Simulation summary

Formula & Space group & Case & Theory & Result \\
\hline
FePtPd2Ni4 & Pmmm & - & r²SCAN & average DOS within approximately ±0.4 eV of the Fermi level 0.916 states/eV per atom; spin polarisation of the electronic states near the Fermi level -62.40 %; largest on-site spin moment 3.249 μB \\
TaNbZn$_4$Tl$_2$ & P4/mmm, tetragonal & +0.5% biaxial strain in the (110) plane & WC & average DOS within approximately ±0.4 eV of the Fermi level 0.318 states/eV per atom \\
ScNi$_2$Au & P4/mmm, tetragonal & neutral point defect V$_{\mathrm{Sc}}$, 32-atom cell & HSE & average DOS within approximately ±0.4 eV of the Fermi level 0.247 states/eV per atom \\
1T-SiTe$_2$ & P$\bar{3}$m1, trigonal & - & r²SCAN+D3(BJ) & average DOS within approximately ±0.4 eV of the Fermi level 0.383 states/eV per atom \\
Sr$_2$Ni$_4$Si$_3$Ge & Amm2, orthorhombic & - & HSE03 & average DOS within approximately ±0.4 eV of the Fermi level 0.462 states/eV per atom; excess enthalpy over a mechanical mixture of I4/mmm SrNi$_2$Si$_2$ and I4/mmm SrNi$_2$Ge$_2$ -1.459 meV atom⁻¹ \\
Y$_5$ScNi$_2$Zn$_4$ & C2/m, monoclinic & - & MS-PBEl & average DOS within approximately ±0.4 eV of the Fermi level 0.663 states/eV per atom \\
Y$_2$Ir$_3$GaSi$_4$ & P$\bar{4}$m2, tetragonal & point defect Cd$_{\mathrm{Ga}}$, 1 in 4 & r²SCAN & average DOS within approximately ±0.4 eV of the Fermi level 0.430 states/eV per atom \\
Ni$_3$GeSi$_2$ & P2$_1$/m, monoclinic & - & DFT-LDA & average DOS within approximately ±0.4 eV of the Fermi level 0.320 states/eV per atom \\